Formula; Symmetry; Method; Remark; Degree of spin polarisation of a current flowing in the best direction [%]; max. AM spin splitting [eV]; Average altermagnetic spin splitting [eV]
LuTiO₃; No. 62; r2SCAN+U; not an altermagnet; 0.00; 0.00; 0.000